Calculated properties

CdZnSSe in No. 25 by PBEsol -> unit cell volume 93.63 Å³, number of formula units Z 1